DFT results

Sr2MgS3 (P-3m1) by MS2 => unit cell volume (6 atoms) 143.4 Å³, volume per atom 23.90 Å³
CdZn3TeS3 (Amm2) by Stillinger-Weber (force field) => volume of the unit cell 370.0 Å³, number of atoms in the cell 16
VNiRh (Imm2) by DFT-r2SCAN => unit cell volume 74.64 Å³, number of atoms in the cell 6, volume per atom 12.44 Å³
PuRhAsH (P4/nmm) by DFT-r2SCAN => volume of the conventional unit cell 121.2 Å³, number of atoms in the cell 8